First-principles data

MACE-MPA-0+D3(BJ) (machine-learned potential) run on triclinic AlClIBr (P1) finished: unit cell volume = 230.0 Å³, number of formula units Z = 2, volume per atom = 28.75 Å³
PBEsol run on trigonal Ga₂NAs (P3m1) finished: unit cell volume = 132.6 Å³, number of formula units Z = 2, volume per atom = 16.57 Å³
r²SCAN run on orthorhombic K₂PdP₂ (potassium palladium phosphide) (Cmcm) finished: volume of the conventional unit cell = 527.6 Å³, number of formula units Z = 4, volume per atom = 26.38 Å³
r²SCAN run on rhombohedral AlCoMgGeO₆ (R-3) finished: unit cell volume (hexagonal axes) = 537.6 Å³, number of formula units Z = 6
r²SCAN run on trigonal K₃LiBe₂F₈ (potassium lithium beryllium fluoride) (P-3m1) finished: volume of the conventional unit cell = 178.8 Å³, number of formula units Z = 1
LDA run on Ga4AsN3 (P-43m) finished: volume of the conventional unit cell = 108.7 Å³, number of atoms in the cell = 8, volume per atom = 13.59 Å³
PBEsol run on NaSnF3 (P63mc) finished: volume of the conventional unit cell = 182.4 Å³, number of atoms in the cell = 10
N12 run on cubic InNbF₆ (indium niobium fluoride) (Fm-3m) finished: cell volume = 811.5 Å³, number of formula units Z = 4
PBE run on hexagonal HfNbN₂ (hafnium niobium nitride) (P-6m2) finished: volume of the unit cell = 44.89 Å³, number of atoms in the cell = 4
r²SCAN run on Ru6Ir (P-3m1) finished: volume of the conventional unit cell (Z = 2) = 190.5 Å³, volume per atom = 13.61 Å³
HSE06 run on cubic Cs₂ScAgH₆ (cesium scandium silver hydride) (Fm-3m) finished: volume of the conventional unit cell (Z = 4) = 669.5 Å³, volume per atom = 16.74 Å³
r²SCAN run on tetragonal SrMg₅Ge₃ (strontium magnesium germanide) (P4/nmm) finished: volume of the conventional unit cell = 1660 Å³, number of formula units Z = 8
r²SCAN run on rhombohedral RbNaLi₄Sb₂ (rubidium sodium lithium antimonide) (R-3m) finished: conventional cell volume (hexagonal axes) = 592.3 Å³, number of formula units Z = 3
r²SCAN run on cubic ScNiP (scandium nickel phosphide) (F-43m) finished: conventional cell volume (Z = 4) = 180.9 Å³, volume per atom = 15.08 Å³
r²SCAN run on triclinic Ca₂MgMoO₆ (calcium magnesium molybdenum oxide) (P-1) finished: volume of the conventional unit cell (Z = 2) = 254.6 Å³, volume per atom = 12.73 Å³
BEEF-vdW run on rhombohedral ZnHg₃S₄ (zinc mercury sulfide) (R3m) finished: volume of the unit cell (hexagonal axes) = 621.3 Å³, number of formula units Z = 3
PBEsol run on trigonal ordered CuIn₀.₅Ga₀.₅O₂ (P-3m1) finished: conventional cell volume (8 atoms) = 98.39 Å³, volume per atom = 12.30 Å³
PET-OMat-S (machine-learned potential) run on monoclinic TiSn₃O₈ (titanium tin oxide) (P2) finished: cell volume = 142.9 Å³, number of atoms in the cell = 12
r²SCAN run on tetragonal Y₄Cu₃Sb₈ (yttrium copper antimonide) (I-42m) finished: unit cell volume (30 atoms) = 720.6 Å³, volume per atom = 24.02 Å³
r2SCAN+U run on LiTiO2 (Fddd) finished: volume of the unit cell (Z = 8) = 291.8 Å³
r²SCAN run on Au3Al (Fmmm) finished: cell volume V = 267.6 Å³, number of formula units Z = 4
PBE run on rhombohedral Os-Cd-Zn-Ga compound Os₂CdZn₄Ga (R-3m) finished: conventional cell volume (hexagonal axes) = 361.2 Å³, number of formula units Z = 3, volume per atom = 15.05 Å³
PBEsol run on trigonal Ga₄PAs₃ (P3m1) finished: unit cell volume = 175.8 Å³, number of formula units Z = 1
PET-OMat-S (machine-learned potential) run on rhombohedral Nb-Ta-Ru compound Nb₂Ta₃Ru₃ (R-3m) finished: volume of the unit cell (hexagonal axes, Z = 3) = 405.9 Å³